Calculated properties

With r2SCAN meta-GGA, we obtain for YIn2ScO6 [P1] a lowest optical phonon at the zone centre (negative if imaginary) of 94.39 cm⁻¹, a mean electronic relative permittivity of 4.152 and a long-wavelength refractive index (mean over directions) of 2.038. With r2SCAN+rVV10 with HSE06 band edges, we obtain for P incorporated on the S sublattice (P_S) in hafnium trisulfide [Cmcm] (Wyckoff position 8g (0.2, 0.91, 0.25), chemical potential limit giving the lowest defect formation energy) (remark: further charges may be stable) a formation energy with Fermi level in mid gap of 2.15 eV. Calculations on Cr2Te4Zn [Fd-3m] with r2SCAN meta-GGA yield a transmittance of daylight through a film 10 nm thick of 35 %, a plasmonic quality −ε1/ε2 at 633 nm of 0.00, a reflectance at 633 nm of 38 %, a contrast of the reflectance between polarisations at 633 nm of 0 points, a mean ε2 of the transitions between bands from 800 to 2500 nm of 3.0 and a mean absorption of a small sphere in water from 700 to 1350 nm of 2.08 μm² per μm³. Calculations on As on P's site in MoFe2P12 [Pbcn] (site 8d at 0.09 0.44 0.36, in the growth that favours it most) with r2SCAN with HSE06 band edges yield a formation energy with Fermi level at valence band top (charge 0) of 0.33 eV. With EAM (force field), we obtain for Al2CoCuNi [P3m1] a lowest optical phonon at the zone centre (negative if imaginary) of 113.4 cm⁻¹. With r2SCAN+rVV10 shifted to the HSE06 gap, we obtain for C14H14Mn2N2O16P2 [P-1] a refractive index at 589 nm (at 18° from b) of 1.53, a refractive index at 589 nm (at 13° from c) of 1.81 and a refractive index at 589 nm (at 39° from a) of 1.82. Calculations on In2NOZr6 [I4/mmm] with r2SCAN meta-GGA yield a resistivity times mean free path along worst axis of 22.0 ×10⁻¹⁶ Ω m². Calculations on Bi2NiRuZr2 [I-42d] with r2SCAN meta-GGA (remark: signs depend on the cell's orientation) yield an electrons' part of the Pockels coefficient (r41) of -1.71 pm/V and an electrons' part of the Pockels coefficient (r63) of -1.73 pm/V.